First-principles data

When Mg4AsCl5 (P-62m) is calculated with SCAN, the volume of the unit cell is 246.7 Å³ and the number of atoms in the cell is 10.